DFT results

Ag1 Al2 Au1 S1 Te3 (P1) by PET-OMAD-S+D3(BJ) (machine-learned potential) => volume of the conventional unit cell 204.0 Å³, number of atoms in the cell 8
CaPd3Si2 (P6/mmm) by r²SCAN => volume of the conventional unit cell (Z = 1) 102.2 Å³